crystal	space group	functional	result
Mg3Ag4In	R-3m, rhombohedral	r2SCAN	bare Drude plasma energy 7.74 eV; minimum Drude plasma frequency over polarization directions 7.47 eV; energy of the lowest plasmon mode 8.76 eV; plasmonic FOM (−Re ε/Im ε) at 633 nm 0.32; absorptance averaged over the solar spectrum in the opaque limit 24 %; daylight transmission at 10 nm thickness 16 %
TiPt8Cu2	C2/m	r2SCAN	bare Drude plasma energy 2.96 eV; minimum Drude plasma frequency over polarization directions 2.77 eV; plasmonic FOM (−Re ε/Im ε) at 633 nm 0.32; absorptance averaged over the solar spectrum in the opaque limit 31 %; daylight transmission at 10 nm thickness 13 %; hyperbolic bandwidth 0.00 eV
Sc3Zr	P-6m2, hexagonal	r2SCAN	bare Drude plasma energy 2.93 eV; minimum Drude plasma frequency over polarization directions 2.56 eV; energy of the lowest plasmon mode 7.78 eV; absorptance averaged over the solar spectrum in the opaque limit 44 %; daylight transmission at 10 nm thickness 22 %; hyperbolic bandwidth 0.00 eV
Y4Ni3Ir	Pmm2	r2SCAN	bare Drude plasma energy 3.66 eV; minimum Drude plasma frequency over polarization directions 2.49 eV; energy of the lowest plasmon mode 13.12 eV; plasmonic FOM (−Re ε/Im ε) at 633 nm 0.18; absorptance averaged over the solar spectrum in the opaque limit 41 %; daylight transmission at 10 nm thickness 22 %
CaLa2N2	Immm, orthorhombic	r2SCAN	bare Drude plasma energy 2.84 eV; minimum Drude plasma frequency over polarization directions 1.15 eV; energy of the lowest plasmon mode 10.95 eV; absorptance averaged over the solar spectrum in the opaque limit 67 %; daylight transmission at 10 nm thickness 71 %; hyperbolic bandwidth 0.19 eV
Ti4ZnC2Bi	P-6m2, hexagonal	r2SCAN	bare Drude plasma energy 3.80 eV; minimum Drude plasma frequency over polarization directions 1.96 eV; energy of the lowest plasmon mode 15.52 eV; plasmonic FOM (−Re ε/Im ε) at 633 nm 0.07; absorptance averaged over the solar spectrum in the opaque limit 42 %; daylight transmission at 10 nm thickness 29 %
Mg2PtGa3	P63/mmc, hexagonal	r2SCAN	bare Drude plasma energy 5.40 eV; energy of the lowest plasmon mode 15.29 eV; plasmonic FOM (−Re ε/Im ε) at 633 nm 0.06; absorptance averaged over the solar spectrum in the opaque limit 36 %; daylight transmission at 10 nm thickness 13 %; hyperbolic bandwidth 0.00 eV
Ti2NiSi2	C2/m, monoclinic	r2SCAN	bare Drude plasma energy 2.43 eV; minimum Drude plasma frequency over polarization directions 2.21 eV; energy of the lowest plasmon mode 19.08 eV; absorptance averaged over the solar spectrum in the opaque limit 46 %; daylight transmission at 10 nm thickness 26 %; hyperbolic bandwidth 0.00 eV